Calculated properties

According to r²SCAN+SOC, CaPd3Ti4O12 [No. 204] (remark: The undoped crystal's own electrons and holes change the coefficient by 10 μV/K or more up to 10¹⁹ per cm³ at 600 K and up to 10²⁰ at 900 K, and the second set's often at heavier doping and lower temperature too. Those values, of which some even have their sign reversed, hang on the gap, and on giving electrons and holes the same relaxation time. r2SCAN usually makes a gap too narrow. HSE06 gives these bands a gap of 2.12 eV; The holes are so heavy that they may hop rather than move in bands, which the calculation assumes) has a 600 K conductivity-to-relaxation-time ratio (undoped) of 0.011 ×10¹⁸ per Ω m s and a 900 K conductivity-to-relaxation-time ratio (undoped) of 0.23 ×10¹⁸ per Ω m s.
According to r²SCAN+SOC, rock-salt ScAs (remark: The undoped crystal's own electrons and holes change the coefficient by 10 μV/K or more up to 10²¹ per cm³ at 300 K, up to 10²¹ at 600 K and up to 10²¹ at 900 K, and the second set's often at heavier doping and lower temperature too. Those values, of which some even have their sign reversed, hang on the overlap, and on giving electrons and holes the same relaxation time. r2SCAN can close a real gap. HSE06 gives these bands no gap) has a 300 K conductivity-to-relaxation-time ratio (undoped) of 140 ×10¹⁸ per Ω m s, a 600 K conductivity-to-relaxation-time ratio (undoped) of 140 ×10¹⁸ per Ω m s and a 900 K conductivity-to-relaxation-time ratio (undoped) of 140 ×10¹⁸ per Ω m s.
According to r²SCAN+SOC, CuSn2As3 [No. 9] (remark: The undoped crystal's own electrons and holes change the coefficient by 10 μV/K or more up to 10¹⁹ per cm³ at 300 K, up to 10²⁰ at 600 K and up to 10²⁰ at 900 K, and the second set's often at heavier doping and lower temperature too. Those values, of which some even have their sign reversed, hang on the overlap, and on giving electrons and holes the same relaxation time. r2SCAN can close a real gap) has a ratio of electrical conductivity to relaxation time along the highest-conductivity axis at 300 K without doping of 4.4 ×10¹⁸ per Ω m s, a ratio of electrical conductivity to relaxation time along the highest-conductivity axis at 600 K without doping of 11 ×10¹⁸ per Ω m s, a ratio of electrical conductivity to relaxation time along the highest-conductivity axis at 900 K without doping of 18 ×10¹⁸ per Ω m s, a second-highest principal conductivity over scattering time at 300 K without doping of 2.1 ×10¹⁸ per Ω m s, a second-highest principal conductivity over scattering time at 600 K without doping of 6.2 ×10¹⁸ per Ω m s and a second-highest principal conductivity over scattering time at 900 K without doping of 12 ×10¹⁸ per Ω m s.
At the r²SCAN+SOC level, CaCu2S2 [No. 164] shows a relaxation-time-normalized electrical conductivity of the undoped crystal parallel to the a axis at 900 K of 0.00028 ×10¹⁸ per Ω m s and a ratio of c-axis electrical conductivity to relaxation time at 900 K without doping of 0.00031 ×10¹⁸ per Ω m s.
According to r²SCAN+SOC, InTeSe3 [No. 11] (remark: The undoped crystal's own electrons and holes change the coefficient by 10 μV/K or more up to 10²¹ per cm³ at 300 K, up to 10²¹ at 600 K and up to 10²¹ at 900 K, and the second set's often at heavier doping and lower temperature too. Those values hang on the overlap, and on giving electrons and holes the same relaxation time. r2SCAN can close a real gap. HSE06 gives these bands no gap) has a 300 K conductivity-to-relaxation-time ratio (undoped) of 30 ×10¹⁸ per Ω m s, a 600 K conductivity-to-relaxation-time ratio (undoped) of 31 ×10¹⁸ per Ω m s and a 900 K conductivity-to-relaxation-time ratio (undoped) of 33 ×10¹⁸ per Ω m s.
At the r²SCAN+SOC level, Ir3Ge7 [No. 229] (remark: The undoped crystal's own electrons and holes change the coefficient by 10 μV/K or more up to 10²¹ per cm³ at 300 K, up to 10²¹ at 600 K and up to 10²¹ at 900 K, and the second set's often at heavier doping and lower temperature too. Those values hang on the overlap, and on giving electrons and holes the same relaxation time. HSE06 gives these bands no gap) shows a 300 K conductivity-to-relaxation-time ratio (undoped) of 46 ×10¹⁸ per Ω m s, a 600 K conductivity-to-relaxation-time ratio (undoped) of 46 ×10¹⁸ per Ω m s and a 900 K conductivity-to-relaxation-time ratio (undoped) of 49 ×10¹⁸ per Ω m s.
At the r²SCAN+SOC level, Cu2BeGeS4 [No. 121] (remark: The undoped crystal's own electrons and holes change the coefficient by 10 μV/K or more up to 10¹⁸ per cm³ at 600 K and up to 10¹⁹ at 900 K, and the second set's often at heavier doping and lower temperature too. Those values, of which some even have their sign reversed, hang on the gap, and on giving electrons and holes the same relaxation time. r2SCAN usually makes a gap too narrow. HSE06 gives these bands a gap of 1.53 eV) shows a 600 K conductivity-to-relaxation-time ratio (undoped) of 0.010 ×10¹⁸ per Ω m s and a 900 K conductivity-to-relaxation-time ratio (undoped) of 0.17 ×10¹⁸ per Ω m s.
According to HSE06+SOC, Ca2MgBiN [No. 123] has a relaxation-time-normalized electrical conductivity of the undoped crystal parallel to the a axis at 300 K of 5.7 ×10¹⁸ per Ω m s, a relaxation-time-normalized electrical conductivity of the undoped crystal parallel to the a axis at 600 K of 6.9 ×10¹⁸ per Ω m s, a relaxation-time-normalized electrical conductivity of the undoped crystal parallel to the a axis at 900 K of 8.5 ×10¹⁸ per Ω m s, a ratio of c-axis electrical conductivity to relaxation time at 300 K without doping of 7.8 ×10¹⁸ per Ω m s, a ratio of c-axis electrical conductivity to relaxation time at 600 K without doping of 10 ×10¹⁸ per Ω m s and a ratio of c-axis electrical conductivity to relaxation time at 900 K without doping of 13 ×10¹⁸ per Ω m s.